First-principles data

formula & space group & case & method & remark & result \\
\hline
Ca$_{2}$Ni$_{9}$Ga & Cmmm, No. 65 & - & r²SCAN & - & average volume of calcium atoms by Bader partitioning 12.3 Å^3; average volume of nickel atoms by Bader partitioning 13.8 Å^3; average volume of gallium atoms by Bader partitioning 14.9 Å^3 \\
MgFeP$_{2}$O$_{7}$ & P$\bar{1}$, No. 2 & - & r²SCAN+U & - & B$_{0}$ 114 GPa \\
GaAl3N4 & Cm & N on Al's site, site 2a at 0.5 0 0.5, in the growth that favours it most & r²SCAN with HSE06 band edges & further charges may be stable & defect formation energy ΔH$_{D}$,q (q = -4, E$_{F}$ = E$_{V}$) 24.57 eV \\
ordered Sn$_{0.0625}$Si$_{0.4375}$Ge$_{0.5}$ & P$\bar{4}$2m, No. 111 & neutral silicon-site vacancy ($\mathrm{V_{Si}}$) (site 1 of 4), supercell size: 32 atoms, reference: pure elements & PET-OMat-S (machine-learned potential) & - & formation energy E$_{f}$ 2.23 eV \\
Pd$_{8}$Ge & I4/mmm, No. 139 & - & r²SCAN & - & principal EFG component V$_{zz}$ at the Ge site 0.74 ×10²¹ V/m²; asymmetry parameter of the electric field gradient at Ge 0.00; absolute value of the nuclear quadrupole coupling constant of germanium 3.52 MHz; highest Ge NQR frequency 0.587 MHz \\
zinc-blende GaAs & F-43m & Si on As's site next to interstitial Li & r²SCAN & - & association energy (energy cost of separating the pair) for $\mathrm{Si_{As}}$ (q = -1) + $\mathrm{Li_{i}}$ (q = +1) → ($\mathrm{Si_{As}}$–$\mathrm{Li_{i}}$) (q = 0) 0.38 eV \\
CuSi$_{2}$P$_{3}$ & Imm2, No. 44 & electrons & HSE06+SOC & - & S at carrier concentration 1e+18 cm⁻³ and T = 600 K -90 μV K⁻¹; S at carrier concentration 1e+19 cm⁻³ and T = 600 K -271 μV K⁻¹; S at carrier concentration 1e+20 cm⁻³ and T = 600 K -178 μV K⁻¹; S at carrier concentration 1e+21 cm⁻³ and T = 600 K -75 μV K⁻¹ \\
ordered Hf$_{0.5}$Zr$_{0.5}$CuGe$_{2}$ & P4mm, No. 99 & - & r²SCAN & - & D(E$_{F}$) 0.39 per eV per atom \\
B19 TiAu & - & calculated at 600 K & r²SCAN & metallic, and in good metals electrons carry most of the heat; the lattice part leaves out scattering by electrons, so may be too high & κ$_{L}$ 2.5 W m-1 K-1; lattice thermal conductivity κ$_{l}$ in the absence of isotopic disorder 2.5 W m-1 K-1; lattice thermal conductivity at a crystallite size of 100 nm 2.0 W m-1 K-1; lattice thermal diffusivity 1.0 mm²/s; C$_{V}$ 2.43 MJ/(m³ K); anharmonic phonon linewidth as a percentage of phonon frequency (weighted by heat capacity) 3.5 \\
YRu2RhGa4 & R-3m & - & r²SCAN & - & average interband contribution to Im(ε) in the 800–2500 nm range 29 \\
hafnium orthosilicate (HfSiO$_{4}$) & I4$_{1}$/amd, No. 141 & silicon-site tantalum ($\mathrm{Ta_{Si}}$) & HSE06 & - & (+/0) donor level above the valence band 5.18 eV; (+/0) donor level below the conduction band 2.05 eV; (2-/3-) triple acceptor level above the valence band 6.81 eV; (2-/3-) triple acceptor level below the conduction band 0.42 eV \\
ordered Hg$_{0.25}$Mg$_{0.75}$Te & Amm2, No. 38 & uniaxial strain ∥ [001]: +1% & HSE06 & - & calculated VBM–CBM gap 1.70 eV \\
praseodymium orthotantalate (PrTaO$_{4}$) & P2$_{1}$/c, No. 14 & - & r²SCAN & - & mean Bader charge on praseodymium atoms 2.28 e; mean Bader charge on tantalum atoms 3.03 e; mean Bader charge on oxygen atoms -1.33 e \\
CaLaMgTaO$_{6}$ & Pc, No. 7 & - & r²SCAN & - & La 5d orbital occupancy per atom 1.2; centroid of the occupied La 5d PDOS (E$_{VBM}$ = 0) -2.32 eV; La 4f orbital occupancy per atom 0.2; centroid of the occupied La 4f PDOS (E$_{VBM}$ = 0) -1.29 eV; Ta 5d orbital occupancy per atom 2.3; centroid of the occupied Ta 5d PDOS (E$_{VBM}$ = 0) -3.18 eV \\
yttrium carbodiimide (Y$_{2}$(CN$_{2}$)$_{3}$) & C2/m, No. 12 & electrons & HSE06+SOC & - & S at carrier concentration 1e+18 cm⁻³ and T = 900 K -684 μV K⁻¹; S at carrier concentration 1e+19 cm⁻³ and T = 900 K -486 μV K⁻¹; S at carrier concentration 1e+20 cm⁻³ and T = 900 K -287 μV K⁻¹; S at carrier concentration 1e+21 cm⁻³ and T = 900 K -94 μV K⁻¹ \\
SbAlO3 & R3m & - & HSE06 & - & theoretical density 5.754 g cm⁻³; ⟨d$_{NN}$⟩ 1.886 Å; a 5.383 Å; lattice constant c 6.787 Å; average nearest-neighbor distance at the 3-coordinate Sb site 2.049 Å \\
Ag$_{2}$CdSiTe$_{4}$ & I$\bar{4}$2m, No. 121 & - & r²SCAN+rVV10 & - & minimum Si–Te interatomic distance 2.53 Å; minimum Ag–Te interatomic distance 2.75 Å; minimum Cd–Te interatomic distance 2.86 Å \\
TmBi & Fm-3m & - & r²SCAN+SOC & The undoped crystal's own electrons and holes change the coefficient by 10 μV/K or more up to 10²¹ per cm³ at 300 K, up to 10²¹ at 600 K and up to 10²¹ at 900 K, and the second set's often at heavier doping and lower temperature too. Those values, of which some even have their sign reversed, hang on the overlap, and on giving electrons and holes the same relaxation time. r2SCAN can close a real gap. In the DFT code and without spin-orbit coupling, HSE06 gives these bands no gap & undoped Seebeck coefficient at 300 K -6 μV K⁻¹; undoped Seebeck coefficient at 600 K -12 μV K⁻¹; undoped Seebeck coefficient at 900 K -18 μV K⁻¹ \\
MnSn(PO$_{4}$)$_{2}$ & P2$_{1}$/m, No. 11 & - & r²SCAN+U & - & elastic shear modulus 38.5 GPa; Young's modulus (Y) 89.3 GPa; ν 0.16; theoretical density 4.07 g cm⁻³; bulk modulus of elasticity 43.2 GPa; universal elastic anisotropy (A$_{U}$) 0.50 \\
Ca$_{2}$CoSbO$_{6}$ (0 1 0) surface & P2$_{1}$/c, No. 14 & terminated by 2 O over Ca & r²SCAN+U & - & local moment on the cobalt atoms nearest the surface 2.70 Bohr magnetons \\
TiNb7 & I4/mmm & - & r²SCAN & - & elastic tensor component C$_{11}$ 198 GPa; elastic tensor component C$_{12}$ 165 GPa; elastic tensor component C$_{13}$ 132 GPa; elastic tensor component C$_{33}$ 227 GPa; elastic tensor component C$_{44}$ 7.0 GPa; elastic tensor component C$_{66}$ 50.2 GPa \\
Nb$_{2}$SiC & P6$_{3}$/mmc, No. 194 & spin-orbit: if heavy & isotropic Eliashberg theory in r²SCAN & - & superconducting critical temperature T$_{c}$ from the isotropic Eliashberg equations 0.2 K \\
Pnma FeB(210) on Pnma CoB(210) & - & - & r²SCAN+rVV10 & - & work of separation W$_{sep}$ 5.11 J m-2; shortest distance across the interface 1.81 Å; junction contact potential -0.319 eV \\
NbWO$_{4}$ & I4$_{1}$md, No. 109 & - & r²SCAN+U & - & theoretical density 7.85 g cm⁻³; E$_{hull}$ (compound itself excluded from the hull) 53 meV per atom \\